Simulation summary

DFT-r2SCAN predicts that AcCuTh$_2$N$_4$ [Cmcm, no. 63] has an electron effective mass m$_n$* (density of states) of 1.8 mₑ, a N$_C$ (300 K) of 6e+19 cm^-3, an energy separation between the two lowest conduction bands of 0.00 eV, a hole eff. mass of 1.5 mₑ, a density of states effective mass of holes of 2.7 mₑ and a hole effective density of states (Nv) at 300 K of 1.1e+20 cm^-3.

DFT-r2SCAN gives BaCr2O7 [C2/c] an electron effective mass m$_n$* (density of states) of 8.5 mₑ, a N$_C$ (300 K) of 6.2e+20 cm^-3, an energy separation between the two lowest conduction bands of 0.00 eV, a hole eff. mass of 24 mₑ, a density of states effective mass of holes of 13 mₑ and a hole effective density of states (Nv) at 300 K of 1.2e+21 cm^-3.